When hexagonal AlBe$_2$Ti$_2$Ge (space group P-6m2) is calculated with r2SCAN, the volume of the unit cell is 79.50 Å³ and the number of formula units Z is 1.
We ran PBEsol on Zr3RuO (space group Cmcm) and found that its unit cell volume (20 atoms) is 326.1 Å³.
When tetragonal AlFe$_2$Si (space group P4/mmm) is calculated with PBEsol, the conventional cell volume (4 atoms) is 43.06 Å³.
When trigonal MoTiN$_2$ (space group P-3m1) is calculated with r2SCAN, the unit-cell volume is 39.34 Å³ and the number of atoms in the cell is 4.